Simulation summary

[MACE-MPA-0 (machine-learned potential)] Hf2TaWCr8 (P-4m2): unit cell volume = 171.9 Å³, number of formula units Z = 1